[HSE06] orthorhombic BeSi2B2 (space group Pnma): calculated smallest valence-to-conduction band separation at the same k-point = 0.74 eV